DFT results

Calculations on the point defect $\mathrm{Al_{Mg}}$ in Cd3 Mg2 Se5 (I$\bar{4}$m2) (in the growth environment that most promotes this defect) with r²SCAN+rVV10 with HSE06 band edges yield a defect formation enthalpy with the Fermi energy at midgap of -0.54 eV.
Calculations on P2 S6 Sn1 (R3) (temp. 300 K) with r²SCAN+rVV10 yield a κ$_L$ of 5.5 W/m·K, a κ$_L$ (isotopically pure) of 5.6 W/m·K, a lattice thermal conductivity including grain-boundary scattering (100 nm grains) of 3.0 W/m·K, a phonon thermal diffusivity of 3.6 mm²/s, a C$_V$ of 1.55 MJ/(m³ K) and an anharmonic linewidth/frequency (heat-capacity-weighted, %) of 1.2.
Calculations on Ga5 N1 P4 (R3m) with DFT (PBEsol) yield a VRH shear modulus G of 50.66 GPa, a Hill-averaged Young's modulus of 128.5 GPa, a C$_{11}$ of 160.5 GPa, a C$_{12}$ of 62.40 GPa, a C$_{13}$ of 47.40 GPa and a C$_{33}$ of 195.9 GPa.
With r²SCAN0, we obtain for pyrite-type PtSb2 (Pa-3) a B$_0$ of 134 GPa.
With HSE06 hybrid DFT, we obtain for K2Zr(PO4)2 (P-3) a calculated minimum direct band gap of 6.62 eV and a calculated E$_{gap}$ with SO coupling of 6.57 eV.
Calculations on CrWO4 (C2/m) with r2SCAN meta-GGA yield a ΔH$_f$ of -2.35 eV/atom.
Calculations on LaPdGa2Si (Imm2) with HSE06 hybrid DFT yield a Debye temperature from elastic wave velocities of 330.1 K.
With r²SCAN+SOC, we obtain for the (110) face of Bi1 Mo1 Ti4 (C2/m) (12.9 Å thick film) (remark: doubtful: it includes the strain energy of another functional's geometry) a surface energy σ of 1.61 J/m².